Compound, Symmetry, Method, Result
La2SrAs3, P-3m1, r²SCAN+rVV10, "band centre from the Fermi level (filled shells, As 4p) -1.01 eV"
Ac3GeSe2, Immm, r²SCAN+rVV10, "band centre from the Fermi level (filled shells, Ge 4p) -1.55 eV; electrons per atom (filled shells, Se 4p) 4.5; band centre from the Fermi level (filled shells, Se 4p) -4.22 eV"
RbRhUS3, Cmcm, r2SCAN, "band centre from the Fermi level (filled shells, U 5f) -1.01 eV; electrons per atom (filled shells, S 3p) 4.4; band centre from the Fermi level (filled shells, S 3p) -3.60 eV"
CuEuSb, P63/mmc, r2SCAN, "band centre from the Fermi level (filled shells, Sb 5s) -9.99 eV; electrons per atom (filled shells, Sb 5p) 3.9; band centre from the Fermi level (filled shells, Sb 5p) -3.03 eV"
Y6GeS5, C2/m, r2SCAN, "band centre from the Fermi level (filled shells, S 3p) -5.41 eV"
Cr4GaTe8, F-43m, r²SCAN+rVV10, "band centre from the Fermi level (filled shells, Te 5s) -11.12 eV; electrons per atom (filled shells, Te 5p) 4.4; band centre from the Fermi level (filled shells, Te 5p) -2.68 eV"
Sn5Te6, R-3m, r²SCAN+rVV10, "band centre from the Fermi level (filled shells, Te 5p) -2.79 eV"
Sn3Na2Te6, C2/m, r²SCAN+rVV10, "band centre from the Fermi level (filled shells, Te 5p) -2.41 eV"
NiLaAs, P-6m2, r2SCAN, "band centre from the Fermi level (filled shells, As 4s) -11.23 eV; electrons per atom (filled shells, As 4p) 3.8; band centre from the Fermi level (filled shells, As 4p) -3.40 eV"
Mn2YbSb2, P-3m1, r²SCAN+rVV10, "band centre from the Fermi level (filled shells, Sb 5s) -10.16 eV; electrons per atom (filled shells, Sb 5p) 4.2; band centre from the Fermi level (filled shells, Sb 5p) -3.23 eV"
ThCrBa2Te7, Pnma, r²SCAN+rVV10, "band centre from the Fermi level (filled shells, Th 5f) -1.68 eV; electrons per atom (filled shells, Te 5s) 1.8; band centre from the Fermi level (filled shells, Te 5s) -10.95 eV; electrons per atom (filled shells, Te 5p) 4.6; band centre from the Fermi level (filled shells, Te 5p) -2.51 eV"
UNiSrS4, P21/m, r2SCAN, "band centre from the Fermi level (filled shells, S 3p) -3.42 eV"